{"formula": "Sc2O3", "case": "O migration by the vacancy mechanism, bixbyite, charge +2", "xc": "CCSD(T) embedded in RPA+", "remark": "not checked against measurements", "1NN hop barrier (d = 2.73 Å) [eV]": 1.00}
{"formula": "GaN", "sg": "P63mc, No. 186", "case": "interstitial Ta diffusion, wurtzite, charge state +2, unpaired electrons: 1", "xc": "hybrid DFT (HSE06)", "migration barrier in the (0 0 1) plane [eV]": 1.22}
{"formula": "SiC", "case": "interstitial Fe diffusion, 4H, charge state 0, unpaired electrons: 2", "xc": "DFT (r2SCAN)", "remark": "this method missed its lab check", "migration barrier in the (0 0 1) plane [eV]": 2.11}
{"formula": "Si", "case": "interstitial Hf diffusion, diamond-cubic, charge state 0, unpaired electrons: 2", "xc": "DFT (r2SCAN)", "remark": "If the spin changes on the way, to 0 unpaired electrons, the barrier in HSE06 could be as low as 2.17 eV", "migration barrier in all three dimensions [eV]": 2.26}
{"formula": "AlTi3N4", "sg": "Pm-3m, No. 221", "case": "N vacancy migration, path: the easiest", "xc": "r²SCAN on a learned potential's paths", "migration barrier [eV]": 3.12}
{"formula": "zinc-blende CdS", "sg": "F-43m, No. 216", "case": "interstitial Cd diffusion, ion charge: 2, path: the easiest", "xc": "HSE06 on a learned potential's paths", "migration barrier [eV]": 0.67}
{"formula": "ordered Hg0.125Cd0.875Te", "sg": "F-43m, No. 216", "case": "interstitial Cd diffusion, ion charge: 2, path: the easiest", "xc": "HSE06 on a learned potential's paths", "migration barrier [eV]": 0.74}
{"formula": "WS2", "sg": "P63/mmc, No. 194", "case": "interstitial F diffusion, bulk 2H, charge state -1", "xc": "hybrid DFT (HSE06)", "remark": "r2SCAN's barrier changed by -0.12 eV from the smaller supercell to the larger, so it may not be converged in the cell's size", "migration barrier in the (0 0 1) plane [eV]": 1.26}
{"formula": "SnO2", "case": "F migration by the interstitial mechanism, rutile, charge -1", "xc": "CCSD(T) embedded in RPA+", "remark": "this method missed its lab check", "energy barrier to migration along [0 0 1] [eV]": 0.09}
{"formula": "CdTe", "sg": "F-43m, No. 216", "case": "interstitial Mg diffusion, zinc-blende, charge state +2", "xc": "hybrid DFT (HSE06)", "energy barrier for three-dimensional migration [eV]": 0.62}
{"formula": "LaAlO3", "case": "interstitial Cl diffusion, rhombohedral, charge state -1", "xc": "RPA+ on r²SCAN's orbitals", "remark": "The lowest form's or the saddle's largest moves, in the smaller cell and then in HSE06, add up to over 0.8 Å, so HSE06's value is less sure; this method missed its lab check", "migration barrier in all three dimensions [eV]": 1.04}
{"formula": "BAs", "case": "interstitial H diffusion, zinc-blende, charge state +1", "xc": "hybrid DFT (HSE06)", "remark": "this method missed its lab check", "migration barrier in all three dimensions [eV]": 0.73}